- alpha-titanium (space group P6₃/mmc): PBEsol unit cell volume (2 atoms) 33.46 Å³
- Pb₇Bi₄Se₁₃ (space group C2/m): rev-vdW-DF2 conventional cell volume 1417 Å³, number of atoms in the cell 48, volume per atom 29.53 Å³
- cubic strontium titanium trioxide: r2SCAN+U volume of the conventional unit cell 59.80 Å³, number of atoms in the cell 5
- CsGeSe₃ (space group C2/c): r2SCAN+rVV10 conventional cell volume (80 atoms) 2689 Å³